Computed values

[PET-OMAD-S+D3(BJ) (machine-learned potential)] In9AlGa2Te3Se9 (P31m): unit cell volume = 664.8 Å³, number of atoms in the cell = 24
[GGA-PBEsol] orthorhombic HfTiTa2Si4 (Pmmm): unit cell volume = 124.0 Å³, number of formula units Z = 1
[r²SCAN] trigonal PbZnSeTe (P3m1): unit cell volume (Z = 3) = 394.1 Å³
[GGA-PBEsol] rhombohedral Ta2TiC2 (R-3m): unit cell volume (hexagonal axes) = 182.2 Å³, number of atoms in the cell = 15, volume per atom = 12.14 Å³